Calculated properties

Crystal & Space group & System & Theory & Remark & Result & measured \\
\hline
L12-ordered Pd$_{3}$Co & - & - & DFT (r2SCAN) & - & mean Bader charge (Co) 0.59 e; mean Bader charge (Pd) -0.20 e & - \\
SnGa$_{2}$MgAs$_{4}$ & I-42m, No. 121 & - & PET-MAD-S 1.6 (machine-learned potential) & - & lowest optical phonon at the zone centre (negative if imaginary) 73.65 cm⁻¹; mean lattice thermal conductivity at 300 K 16.36 W/(m K); lattice thermal conductivity across the c axis at 300 K 16.49 W/(m K); lattice thermal conductivity along the c axis at 300 K 16.09 W/(m K); mean lattice thermal conductivity at 300 K with a single isotope of each element 16.72 W/(m K) & - \\
Al$_{2}$InAs$_{3}$ & Cc, No. 9 & V$_\text{As}$, Wyckoff 4a (0.14, 0.09, 0.39), at the chemical potential limit that most favors the defect & r2SCAN+rVV10 with HSE06 band edges & - & formation energy with Fermi level at valence band top (charge -3) 7.57 eV & - \\
In$_{2}$ZnTe$_{2}$Se$_{2}$ & P1, No. 1 & - & hybrid DFT (HSE06) & - & electronic permittivity 7.48; refractive index 2.73; birefringence 0.088; reflectance below the gap 0.216; electronic polarisability 34.4 Å³ per formula unit & - \\
CaBr$_{2}$F$_{8}$ & P4/mcc, No. 124 & - & hybrid DFT (HSE06) & - & calculated band gap 4.88 eV & - \\
CuIn4SbS8 & R3m & - & HSE06 with spin–orbit coupling & - & undoped Seebeck coefficient (300 K) -350 μV/K; undoped Seebeck coefficient (600 K) -174 μV/K; undoped Seebeck coefficient (900 K) -126 μV/K & - \\
HgBrF$_{5}$ & C2/c, No. 15 & - & r2SCAN+rVV10 shifted to the HSE06 gap & - & refractive index at long wavelengths 1.86; electronic permittivity 3.44; refractive index at 589 nm 1.90; birefringence at long wavelengths 0.426; birefringence at 589 nm 0.460; Abbe number 29 & - \\
RaTl2Po2 & R-3m & - & HSE06+D3 & - & calculated least direct gap 1.47 eV; calculated band gap with spin-orbit coupling 0.56 eV; density 8.86 g/cm³; energy above competing phases 80 meV/atom & - \\
iron(II) iodide & C2/m, No. 12 & (0 0 1) facet, I-terminated, with Fe beneath, from the bulk band edges & r2SCAN+U+rVV10 & - & surface ionization energy 6.27 eV & - \\
SiGe (75% Ge)/Si$_{0.09375}$Ge$_{0.8125}$Sn$_{0.09375}$ heterojunction grown on Ge(001) & - & - & HSE06 with spin–orbit coupling & - & electron barrier from the first layer into the second 0.061 eV; hole barrier from the first layer into the second -0.269 eV; calculated first layer's gap 0.788 eV; calculated second layer's gap 0.580 eV & - \\
Fe$_{2}$SrF$_{6}$ & C2/m, No. 12 & - & r2SCAN+U shifted to the HSE06 gap & - & onset of direct absorption at 1 per μm 6.12 eV; calculated onset above band gap 2.51 eV; onset of direct absorption at 10 per μm 8.16 eV; direct absorption at 589 nm 0.00 per μm; efficiency of an ideal solar cell 0.5 μm thick by direct absorption 0.0 % & - \\
ReEuO$_{4}$ & Cmcm, No. 63 & - & DFT (r2SCAN) & - & volume 13.4 Å³ per atom & - \\
IrTl$_{2}$KCl$_{8}$ & P2/m, No. 10 & - & hybrid DFT (HSE06) & - & calculated band gap 0.00 eV & - \\
FeMg$_{2}$BiO$_{6}$ & R3, No. 146 & - & r2SCAN+U and HSE06 & - & static dielectric constant 14.7 & - \\
La5SnTe4 & I4/m & - & r2SCAN+rVV10 & - & electrons per atom (filled shells, La 5d) 2.1; electrons per atom (filled shells, La 4f) 0.2; band centre from the Fermi level (filled shells, La 4f) -1.97 eV; electrons per atom (filled shells, Sn 5s) 1.3; band centre from the Fermi level (filled shells, Sn 5s) -7.06 eV; electrons per atom (filled shells, Sn 5p) 3.0 & - \\
Be$_{3}$SiAs$_{2}$Po$_{2}$ & P-4m2, No. 115 & temperature: 300 & Boltzmann equation in r2SCAN+rVV10 & - & mean lattice thermal conductivity in r2SCAN with dispersion forces at 300 K 43.9 W/(m K); lattice thermal conductivity in its worst direction at 300 K by the Boltzmann equation in r2SCAN 20.94 W/(m K); ratio of the best direction's lattice thermal conductivity to the worst's at 300 K by the Boltzmann equation in r2SCAN 2.64; mean width of the phonons, as a share of their frequency, at 300 K by the Boltzmann equation in r2SCAN 0.30 %; share of the lattice thermal conductivity that is tunnelling between modes at 300 K by the Boltzmann equation in r2SCAN 0.00 % & - \\
Sc3Rh2Pt & P4/mmm & - & DFT (LDA) & doubtful: the k-mesh, or the interpolation on it, may be too coarse & density of states within about 0.2 eV of the Fermi level 0.487 states/eV per atom & - \\
Ga$_{3}$PdRh$_{2}$ & P4/mmm, No. 123 & - & DFT (r2SCAN) & - & formation energy -0.66 eV per atom & - \\
ordered In$_{0.25}$Ga$_{0.75}$P$_{0.25}$Sb$_{0.75}$ & Amm2, No. 38 & under biaxial strain of +1.5% in the (100) plane & DFT (r2SCAN) & - & onset of strong absorption (10 per μm) 1.522 eV; reflectance at 589 nm 40.85 %; refractive index at 589 nm 4.147; refractive index at 193 nm 0.909; extinction coefficient at 193 nm 2.352 & - \\
haydeeite (Cu$_{3}$MgO$_{6}$H$_{6}$Cl$_{2}$) & - & - & r2SCAN+D3 & - & net magnetic moment 0.17 μB per atom & - \\
Sn$_{4}$Pd$_{4}$La$_{3}$ & Immm, No. 71 & - & DFT (r2SCAN) & - & plasma frequency 2.86 eV; rms Fermi velocity 3.41 ×10⁵ m/s; resistivity times mean free path 22.6 ×10⁻¹⁶ Ω m²; lowest plasma frequency 2.52 eV; highest plasma frequency 3.28 eV; resistivity times mean free path along best axis 17.5 ×10⁻¹⁶ Ω m² & - \\
Fe$_{3}$BiO$_{6}$ & Pc, No. 7 & - & r2SCAN+U+rVV10 & - & density 7.08 g/cm³; energy above competing phases 29 meV/atom & - \\
ordered Mg$_{0.25}$Hg$_{0.25}$Cd$_{0.5}$S & I-42m, No. 121 & - & Boltzmann equation in r2SCAN+rVV10 & - & share of the lattice thermal conductivity that is tunnelling between modes at 300 K by the Boltzmann equation in r2SCAN 5.02 %; ratio of the best direction's lattice thermal conductivity to the worst's at 300 K by the Boltzmann equation in r2SCAN 1.34; lattice thermal conductivity in its worst direction at 300 K by the Boltzmann equation in r2SCAN 1.68 W/(m K); mean width of the phonons, as a share of their frequency, at 300 K by the Boltzmann equation in r2SCAN 1.93 %; mean lattice thermal conductivity at 300 K by the Boltzmann equation in r2SCAN 2.06 W/(m K) & - \\
ZnSr$_{2}$O$_{3}$ & Pnma, No. 62 & Sr$_\text{i}$ & DD-RSH-CAM & further charges may be stable & transition level above valence band (+2/+1) 5.67 eV; transition level below conduction band (+2/+1) 0.11 eV; transition level above valence band (+1/0) 5.75 eV; transition level below conduction band (+1/0) 0.03 eV & - \\
Sc3MgO & Pmmm & - & DFT (r2SCAN) & - & mean Bader charge (Sc) 0.80 e; mean Bader charge (O) -1.61 e & - \\
AuLaSe$_{2}$ & C2/m, No. 12 & under biaxial strain of -3% in the (001) plane, other dimensions fixed & hybrid DFT (HSE06) & - & calculated smallest direct gap 1.914 eV & - \\
ErCoGa5 & P4/mmm & (101) surface, ending in half a plane of Er over Ga & DFT (r2SCAN) & - & tensile surface stress averaged over directions 2.0 N/m & - \\
Y2GeO5 & C2/c & - & DFT (r2SCAN) & - & electronic permittivity 3.46; ionic permittivity 8.12; refractive index 1.86; birefringence 0.023; reflectance below the gap 0.090; electronic polarisability 12.2 Å³ per formula unit & Y2GeO5 (phase not stated): refractive index = 1.848 \\
Mg2RuIrP2 & Ibam & - & DFT (r2SCAN) & - & volume 15.7 Å³ per atom & - \\
non-crystalline Ni–Cu–Si (76 at.% Ni, 11 at.% Cu and 13 at.% Si) & - & - & DFT (r2SCAN) & a learned potential made the glass; some cells are partly ordered; this method failed its lab check & vibrational thermal conductivity at 300 K 0.96 W/(m K) & - \\
BaBiGaO4 & P21/m & - & DFT (r2SCAN) & - & static dielectric constant 14.2 & - \\
Ru2CoNiGe4 & Cm & (010) surface, 7.5 Å film & vdW-DF-cx & - & work function 4.61 eV & - \\